{"compound": "PtUO4", "space_group": "C2/m", "method": "r2SCAN", "volume of the conventional unit cell (12 atoms) [Å³]": 179.8}
{"compound": "HfTeSe4", "space_group": "P2/m", "method": "r2SCAN+D3(BJ)", "unit cell volume [Å³]": 160.4, "number of atoms in the cell": 6}
{"compound": "BaPd2SnAs", "space_group": "I4/mmm", "method": "r2SCAN", "unit-cell volume [Å³]": 451.6, "number of formula units Z": 4}
{"compound": "Pr2Co3RuGe4", "space_group": "P-4m2", "method": "r2SCAN", "conventional cell volume (Z = 1) [Å³]": 172.6}
{"compound": "TlCuSe", "space_group": "P4/nmm", "method": "LDA", "unit cell volume [Å³]": 123.8, "number of atoms in the cell": 6}
{"compound": "InGaTe2", "space_group": "P63mc", "method": "PBE+D3(BJ)", "volume of the conventional unit cell [Å³]": 258.8, "number of formula units Z": 2}
{"compound": "Li2BiIO6", "space_group": "Fm-3m", "method": "PBEsol", "cell volume V (40 atoms) [Å³]": 562.5}
{"compound": "Mg4Cd3O7", "space_group": "C2/m", "method": "r2SCAN+rVV10", "volume of the unit cell (28 atoms) [Å³]": 307.4}
{"compound": "BaTi2HfO6", "space_group": "R32", "method": "SevenNet-l3i5 (machine-learned potential)", "unit cell volume (hexagonal axes) [Å³]": 374.2, "number of formula units Z": 3, "volume per atom [Å³]": 12.47}
{"compound": "Ga2AlP3", "space_group": "I-4m2", "method": "PBEsol", "unit-cell volume (Z = 2) [Å³]": 242.6, "volume per atom [Å³]": 20.22}
{"compound": "Li2Y2MoO5", "space_group": "P-1", "method": "r2SCAN+U", "cell volume V [Å³]": 253.6, "number of formula units Z": 2}
{"compound": "SrV6O11", "space_group": "P63/mmc", "method": "r2SCAN", "unit cell volume (Z = 2) [Å³]": 378.4, "volume per atom [Å³]": 10.51}
{"compound": "Sn2Sb2STe4", "space_group": "P-3m1", "method": "r2SCAN+rVV10", "volume of the conventional unit cell [Å³]": 275.3, "number of formula units Z": 1}
{"compound": "KB2F7", "space_group": "R-3", "method": "r2SCAN", "unit cell volume (hexagonal axes) [Å³]": 399.0, "number of formula units Z": 3, "volume per atom [Å³]": 13.30}
{"compound": "MnSnSb2O8", "space_group": "Cmmm", "method": "r2SCAN", "volume of the unit cell (Z = 2) [Å³]": 285.1, "volume per atom [Å³]": 11.88}
{"compound": "SnGe6Si", "space_group": "P3m1", "method": "LDA", "conventional cell volume [Å³]": 182.5, "number of formula units Z": 1, "volume per atom [Å³]": 22.81}
{"compound": "CdHg3TeSSe2", "space_group": "Amm2", "method": "SevenNet-0 (machine-learned potential)", "cell volume (16 atoms) [Å³]": 499.6}
{"compound": "GeSi7", "space_group": "P3m1", "method": "GFN1-xTB (tight binding)", "volume of the conventional unit cell [Å³]": 178.2, "number of formula units Z": 1}
{"compound": "KPO2F2", "space_group": "Pnma", "method": "r2SCAN+rVV10", "volume of the conventional unit cell [Å³]": 352.3, "number of formula units Z": 4}
{"compound": "SrMg2Sn2", "space_group": "I4/mmm", "method": "TM", "cell volume (10 atoms) [Å³]": 273.4}
{"compound": "Li3SbS4", "space_group": "I-42m", "method": "vdW-DF3-opt1", "volume of the conventional unit cell (Z = 2) [Å³]": 340.4, "volume per atom [Å³]": 21.28}
{"compound": "Zr4B2TeSe", "space_group": "P-6m2", "method": "PBEsol", "volume of the conventional unit cell [Å³]": 142.7, "number of formula units Z": 1}
{"compound": "SiH3Br", "space_group": "Cmc21", "method": "rVV10", "volume of the conventional unit cell (20 atoms) [Å³]": 335.3}
{"compound": "PbSbO2Cl", "space_group": "Cmcm", "method": "PBEsol", "unit cell volume (Z = 4) [Å³]": 367.2}